* ScCoSi (101) surface (Pnma): RPBE adsorption energy of NH by RPBE -0.83 eV, adsorption energy of NH2 by RPBE -1.04 eV, adsorption energy of NH less that of NH2 by RPBE 0.21 eV